Crystal; Symmetry; Theory; Remark; Result
Fe3Pt2Pd; P2/m; r2SCAN; another spin order may be lower; total magnetic moment per formula unit 10.43 μB
Y4CuO7; C2/m; r2SCAN; -; net magnetic moment 0.00 μB/formula unit
WFe2Ni; I4/mmm; r2SCAN+SOC; another spin order may be lower; total magnetic moment per formula unit 3.51 μB
W2MoS6; Cm; r2SCAN+D4; -; total magnetic moment 0.00 μB per formula unit
V3GeH; P42/mmc; r2SCAN; -; magnetic moment per formula unit 0.00 μB
Sc2SnS4; Cmcm; r2SCAN; -; total spin moment 0.00 μB/formula unit
BiPSeS3; P-1; r2SCAN+D4; -; total spin moment 0.00 μB/formula unit
Be3B2O6; P31m; r2SCAN; -; net moment per formula unit 0.00 μB
ZrCo3Ge3; C2/m; r2SCAN; -; magnetic moment per formula unit 0.00 μB
Ca38Mn7Bi15N15; P4/mmm; r2SCAN+rVV10; -; magnetic moment per formula unit 0.00 μB
Sr4PaNp3N8; R-3m; r2SCAN; -; total spin moment 10.00 μB/formula unit
Pt2HgPo3; P-3m1; r2SCAN+rVV10; -; magnetic moment 0.00 μB/formula unit
full-Heusler MnFe2P; -; r2SCAN; -; total spin moment 0.00 μB/formula unit
BaSn; Cmcm; PBE; -; net magnetic moment per formula unit 0.00 μB
rocksalt SnAs; Fm-3m; r2SCAN+rVV10; -; magnetic moment 0.00 μB per formula unit
LaPtSi3; I4mm; r2SCAN; -; magnetic moment 0.00 μB/formula unit